First-principles data

PrIrPtB (space group P3_212) was studied in GGA-PBE (remark: 4f moments left out), where its magnetic moment equals 0.00 μB per formula unit. Within LDA, MoReS3Se (space group P3m1) is found to have a total magnetic moment of 0.18 μB per formula unit. FrFeF6 (space group R-3) was studied in HSE06 (remark: other calculations of this phase find no net moment), where its net moment per formula unit equals 3.00 μB. Sc5Si3C (space group P6_3/mcm) was studied in r2SCAN+rVV10, where its magnetic moment equals 0.00 μB/formula unit. Within PBEsol+SOC, ScIrCoGe (space group F-43m) (remark: another spin order may be lower) is found to have a net magnetic moment of 1.01 μB/formula unit. Within PBE+U, FeIn2O4 (space group Imma) is found to have a magnetic moment of 0.00 μB per formula unit. Within HSE06, Zn2Ta2NF11 (space group C2/c) is found to have a magnetic moment of 0.00 μB/formula unit. Bi2FeGaO6 (space group P1) was studied in r2SCAN+U, where its net magnetic moment equals 0.00 μB per formula unit. Ba2TiMoS6 (space group P-3m1) was studied in GGA-PBEsol, where its magnetic moment equals 0.34 μB/formula unit. Within GGA-PBE, Sc2Fe3Co (space group R-3m) is found to have a total spin moment per formula unit of 6.07 μB. Li2S (space group P-3m1) was studied in r²SCAN, where its M_tot per f.u. equals 0.00 μB. Within r²SCAN, UBiTe (space group P4/nmm) is found to have a magnetic moment per formula unit of 2.78 μB.